Computed values

Mo4Si in Pnnm, orthorhombic
functional: r2SCAN meta-GGA
cell volume per atom: 15 Å³ per atom